| Compound | Symmetry | Theory | Interband ε2 (3 eV) | Interband ε2 (5 eV) |
|---|---|---|---|---|
| ErCd3 | Cmcm | DFT (r2SCAN) | 12 | 5.6 |